{"formula": "LiUN2", "sg": "#141", "case": "temperature: 300 K", "xc": "r2SCAN", "cubic forces at classical thermal displacements percent of harmonic": 12, "four phonon percent of heat carrying phonons scattering": 4, "tunnelling percent of conductivity": 3}
{"formula": "(001)-oriented SmCrS3 surface", "sg": "#62", "case": "S-terminated, with Sm beneath", "xc": "r2SCAN", "outer atoms move out from slab middle (S) [Å]": 0.08}